Computed values

- tetragonal CaTeSe<sub>2</sub> [#99], on the lattice of BaTeSe2: HSE06 calculated band gap 0.00 eV
- C2H7N3S2 [P-1], at 3 GPa: r²SCAN+D3(BJ) (remark: doubtful: the cell may not be fully relaxed) calculated band gap 1.53 eV
- SrAu5Al2As [P21/m]: r²SCAN calculated band gap 0.00 eV
- Ag2HgSiTeSe3 [Cm]: r²SCAN+rVV10 calculated band gap 0.30 eV